Task: estimate the r²SCAN+rVV10 result for tetragonal Ba2SeF2 (space group I4/mmm, #139).
Answer: mean atoms-in-molecules (AIM) charge on Ba 1.57 e, mean atoms-in-molecules (AIM) charge on Se -1.44 e and mean atoms-in-molecules (AIM) charge on F -0.85 e

Q: What does r2SCAN give for monoclinic Ba2PdGe2 (space group C2/m, #12)?
A: The mean atoms-in-molecules (AIM) charge on Ba is 1.21 e, the mean atoms-in-molecules (AIM) charge on Pd is -0.80 e and the mean atoms-in-molecules (AIM) charge on Ge is -0.81 e.

Task: estimate the r2SCAN result for cubic SrLaAuIn (space group F-43m, #216).
Answer: mean atoms-in-molecules (AIM) charge on Sr 1.33 e, mean atoms-in-molecules (AIM) charge on La 1.37 e, mean atoms-in-molecules (AIM) charge on Au -1.47 e and mean atoms-in-molecules (AIM) charge on In -1.23 e

Task: estimate the r²SCAN+U+rVV10 result for triclinic LiWCl6 (space group P1, #1).
Answer: mean atoms-in-molecules (AIM) charge on Li 0.91 e, mean atoms-in-molecules (AIM) charge on W 2.37 e and mean atoms-in-molecules (AIM) charge on Cl -0.55 e

Q: What does r2SCAN give for orthorhombic Ca3Ag3Zn2 (space group Cmcm, #63)?
A: The mean atoms-in-molecules (AIM) charge on Ca is 1.37 e, the mean atoms-in-molecules (AIM) charge on Ag is -1.10 e and the mean atoms-in-molecules (AIM) charge on Zn is -0.41 e.

Task: estimate the r²SCAN+U result for monoclinic CuTcF7 (space group C2/c, #15).
Answer: mean atoms-in-molecules (AIM) charge on Cu 1.49 e, mean atoms-in-molecules (AIM) charge on Tc 2.72 e and mean atoms-in-molecules (AIM) charge on F -0.60 e

Q: What does r2SCAN give for RbCaCuH4 (space group P21/m)?
A: The mean atoms-in-molecules (AIM) charge on Rb is 0.79 e, the mean atoms-in-molecules (AIM) charge on Ca is 1.49 e, the mean atoms-in-molecules (AIM) charge on Cu is 0.03 e and the mean atoms-in-molecules (AIM) charge on H is -0.58 e.

Task: estimate the r2SCAN result for orthorhombic KTl2MgF5 (space group Immm, #71).
Answer: mean atoms-in-molecules (AIM) charge on K 0.90 e, mean atoms-in-molecules (AIM) charge on Tl 0.83 e, mean atoms-in-molecules (AIM) charge on Mg 1.78 e and mean atoms-in-molecules (AIM) charge on F -0.87 e

Task: estimate the r2SCAN result for monoclinic CoRhSn4 (space group C2/c, #15).
Answer: mean atoms-in-molecules (AIM) charge on Co -0.46 e, mean atoms-in-molecules (AIM) charge on Rh -0.86 e and mean atoms-in-molecules (AIM) charge on Sn 0.33 e

Task: estimate the r2SCAN result for HoPdAl (space group Pnma).
Answer: mean atoms-in-molecules (AIM) charge on Ho 1.53 e, mean atoms-in-molecules (AIM) charge on Pd -2.50 e and mean atoms-in-molecules (AIM) charge on Al 0.97 e

Q: What does r2SCAN give for YCuSnS3 (space group Cmcm)?
A: The mean atoms-in-molecules (AIM) charge on Y is 1.98 e, the mean atoms-in-molecules (AIM) charge on Cu is 0.40 e, the mean atoms-in-molecules (AIM) charge on Sn is 1.16 e and the mean atoms-in-molecules (AIM) charge on S is -1.18 e.

Q: What does r2SCAN give for monoclinic ordered Mg1.5Zn0.5Ag3 (space group P2_1/m, #11)?
A: The mean atoms-in-molecules (AIM) charge on Mg is 1.56 e, the mean atoms-in-molecules (AIM) charge on Ag is -0.81 e and the mean atoms-in-molecules (AIM) charge on Zn is 0.19 e.

Task: estimate the r2SCAN result for trigonal Cs3Mg2CdF9 (space group P-3m1, #164).
Answer: mean atoms-in-molecules (AIM) charge on Cs 0.91 e, mean atoms-in-molecules (AIM) charge on Mg 1.80 e, mean atoms-in-molecules (AIM) charge on Cd 1.49 e and mean atoms-in-molecules (AIM) charge on F -0.87 e

Q: What does r2SCAN give for monoclinic Al2Te4O11 (space group P2_1/c, #14)?
A: The mean atoms-in-molecules (AIM) charge on Al is 2.60 e, the mean atoms-in-molecules (AIM) charge on Te is 2.43 e and the mean atoms-in-molecules (AIM) charge on O is -1.36 e.

Q: What does r2SCAN give for orthorhombic Ir2ZrIn (space group Pmmm, #47)?
A: The mean atoms-in-molecules (AIM) charge on Zr is 1.80 e and the mean atoms-in-molecules (AIM) charge on In is 0.71 e.

Q: What does r²SCAN+rVV10 give for C12H17BO4S (space group P-1)?
A: The mean atoms-in-molecules (AIM) charge on C is 0.15 e, the mean atoms-in-molecules (AIM) charge on H is 0.04 e, the mean atoms-in-molecules (AIM) charge on B is 2.29 e, the mean atoms-in-molecules (AIM) charge on O is -1.25 e and the mean atoms-in-molecules (AIM) charge on S is 0.27 e.